First-principles data

Al1 B1 P2 in P3m1
functional: DFT (PBEsol)
conventional cell volume: 63.03 Å³
number of atoms in the cell: 4

Ag2 Pd5 Si3 in P1
functional: DFT (r2SCAN)
conventional cell volume: 1191 Å³
number of formula units Z: 8
volume per atom: 14.89 Å³

In4 S2 Se1 Te3 in P1
functional: hybrid DFT (HSE06)
unit cell volume (10 atoms): 331.9 Å³

In3 La2 Sn3 in Pmmm
functional: DFT (r2SCAN)
volume of the conventional unit cell: 219.0 Å³
number of formula units Z: 1

BaSrAg2Ga6 in Amm2
functional: r²SCAN+D4
volume of the unit cell: 436.3 Å³
number of formula units Z: 2

Cu2 Ni1 O6 Te1 in Ibca
functional: r²SCAN+U+rVV10
unit cell volume: 862.4 Å³
number of formula units Z: 8
volume per atom: 10.78 Å³

ScGaN2 in P4/mmm
functional: DFT (r2SCAN)
conventional cell volume: 42.39 Å³
number of atoms in the cell: 4

Al1 C1 N1 Si1 in P3m1
functional: r²SCAN+rVV10
unit cell volume: 41.32 Å³
number of formula units Z: 1

Au2P2Se3O in Cm
functional: HSE06+D3(BJ)
unit cell volume: 330.3 Å³
number of formula units Z: 2
volume per atom: 20.64 Å³

As2 Ca1 P1 in P-1
functional: hybrid DFT (HSE06)
unit cell volume (Z = 2): 178.8 Å³

Br1 Ga1 S1 in Pmn2_1
functional: r²SCAN+D4
conventional cell volume: 152.7 Å³
number of atoms in the cell: 6

C1 Cu2 Se3 in P1
functional: r²SCAN+rVV10
unit cell volume: 1369 Å³
number of formula units Z: 12

Co1 Nb2 in I4/mcm
functional: DFT (r2SCAN)
unit-cell volume (12 atoms): 184.7 Å³

As1 Ni5 Tl1 in P4/mmm
functional: DFT-LDA
unit cell volume (7 atoms): 87.51 Å³

C1 Ge1 Si2 in P3m1
functional: GFN1-xTB (tight binding)
volume of the unit cell: 66.46 Å³
number of atoms in the cell: 4
volume per atom: 16.61 Å³

Au1 Mg4 Rh1 in C2/m
functional: DFT (r2SCAN)
cell volume V: 213.6 Å³
number of atoms in the cell: 12